{"compound": "ZrGeTe3Se", "space_group": "Cmc2_1, #36", "method": "r2SCAN+rVV10", "hole effective mass along the lightest in-plane direction [m₀]": 0.46, "in-plane m*h,max/m*h,min": 2.2}